Simulation summary

PaOs2 (Cmc21) by r²SCAN => unit cell volume 428.4 Å³, number of formula units Z 8
La5Pb2O12 (C2/m) by r²SCAN => unit-cell volume (38 atoms) 626.1 Å³, volume per atom 16.48 Å³
ScAlN2 (Pmn21) by PET-OMAD-S (machine-learned potential) => unit cell volume 97.61 Å³, number of formula units Z 2, volume per atom 12.20 Å³
Bi2AsPSe8 (P1) by vdW-DF3-opt2 => conventional cell volume (Z = 1) 327.7 Å³, volume per atom 27.31 Å³
RbTlI2O6 (Pm) by GGA-PBEsol => unit-cell volume 178.0 Å³, number of formula units Z 1
CoRu2B2 (P4/mbm) by r²SCAN => cell volume V 96.30 Å³, number of formula units Z 2
La2LuScO6 (Pm) by GGA-PBEsol => cell volume (Z = 1) 159.7 Å³, volume per atom 15.97 Å³
xenotime YPO4 by optB88-vdW => cell volume V 289.1 Å³, number of atoms in the cell 24
LaTe5 (Cmcm) by r²SCAN+D4 => unit cell volume 919.7 Å³, number of atoms in the cell 24
NaLaAsI (P4/mmm) by PBE+D3 => cell volume 122.2 Å³, number of formula units Z 1
Zn3HgTe4 (P-43m) by GGA-PBE => volume of the unit cell 249.8 Å³, number of formula units Z 1
Mg2Ni3As (R-3m) by MACE-MPA-0 (machine-learned potential) => volume of the unit cell (hexagonal axes) 248.3 Å³, number of formula units Z 3
BaFe2SbAs (I4mm) by r²SCAN (remark: doubtful: the cells may be in different spin or electronic states, so their differences needn't come from the stated change) => volume of the conventional unit cell (10 atoms) 214.2 Å³
SrTiO3 (P4/mbm) by GGA-PBEsol => cell volume 117.9 Å³, number of formula units Z 2
GaAlNBi (Pmn21) by rev-vdW-DF2 => unit-cell volume (8 atoms) 159.5 Å³
TiVB2 (Pmc21) by BEEF-vdW => unit cell volume (Z = 2) 78.69 Å³, volume per atom 9.836 Å³